Calculated properties

## Sc6AsN5 (space group P31m, trigonal)
LDA results
remark: doubtful: it relaxed to a cell whose proportions differ from the given one's by over 8%
conventional cell volume: 178.3 Å³
number of formula units Z: 1

## beryllium silicate (space group I-42d, tetragonal)
r2SCAN results
conventional cell volume (Z = 4): 227.1 Å³

## Hf2TiSiO8 (space group Imm2, orthorhombic)
PBEsol results
conventional cell volume: 258.0 Å³
number of formula units Z: 2

## Pd2ZrIn (space group Fm-3m, cubic)
r2SCAN results
conventional cell volume: 285.0 Å³
number of formula units Z: 4